{"compound": "TaNi9Sb2", "space_group": "P4/mmm", "method": "PBEsol", "formation energy [eV per atom]": -0.24}
{"compound": "rhombohedral InGa3Al3N7", "space_group": "R3m, No. 160", "method": "PBEsol", "formation energy [eV per atom]": -0.82}
{"compound": "GeTiO3", "space_group": "I4/m", "method": "vdW-DF-C09", "remark": "doubtful: it includes the strain energy of another functional's geometry", "formation energy [eV per atom]": -2.47}
{"compound": "1T-CrTe2", "space_group": "P-3m1", "method": "vdW-DF-cx", "formation energy [eV per atom]": -0.17}